Formula	Space group	Theory	Result
AgBiS<sub>2</sub>	R-3m	r2SCAN meta-GGA	net magnetic moment per f.u. 0.00 μB
Bi<sub>7</sub>Ta<sub>3</sub>O<sub>18</sub>	P1	HSE06 hybrid DFT	magnetic moment per formula unit 0.00 μB